{"compound": "ordered Sr0.75Ba0.25S", "space_group": "Pm-3m, cubic", "method": "GGA-PBEsol", "remark": "without LO-TO splitting", "highest-frequency Γ mode without LO–TO splitting [cm⁻¹]": 226}
{"compound": "NaPb2IO6", "space_group": "P21/c", "method": "r²SCAN", "electron mass parallel to the b-axis [mₑ]": 1.3, "m_e* at 9° from the ab-plane normal [mₑ]": 1.8, "electron effective mass along a direction 9° from [100] [mₑ]": 5.1}
{"compound": "Y3PdPt2In3", "space_group": "P-62m, hexagonal", "method": "r²SCAN", "interband ε_2 at 0.5 eV": 30, "interband ε_2 at 0.75 eV": 23, "interband ε_2 at 1 eV": 22, "interband ε_2 at 1.25 eV": 26, "interband ε_2 at 1.5 eV": 18, "interband ε_2 at 2 eV": 17}
{"compound": "MgCu2In2", "space_group": "P-3m1", "method": "r²SCAN", "formation energy per atom [eV/atom]": -0.12}
{"compound": "CsRbGeO2Se", "space_group": "C2/m, monoclinic", "method": "r2SCAN+rVV10", "conduction-band effective mass [mₑ]": 0.41}
{"compound": "Ba2FeF6", "space_group": "Cmce, orthorhombic", "method": "r2SCAN+U shifted to the HSE06 gap", "refractive index along the a axis at 589 nm": 1.52, "index of refraction for b-polarized light (589 nm)": 1.53, "refractive index along the c axis at 589 nm": 1.53}
{"compound": "SrAlC2", "space_group": "C2/m, monoclinic", "method": "r²SCAN", "density [g/cc]": 3.70, "cohesive energy per atom [eV/atom]": 5.24}
{"compound": "CaHf(BO3)2", "space_group": "R-3, rhombohedral", "method": "r²SCAN", "maximum directional lattice thermal conductivity at 300 K from the Boltzmann transport equation with r2SCAN [W/m·K]": 7.77}